{"compound": "Ti4AlSnN2", "space_group": "P-6m2, hexagonal", "method": "DFT (r2SCAN)", "unit cell volume (8 atoms) [Å³]": 109.3}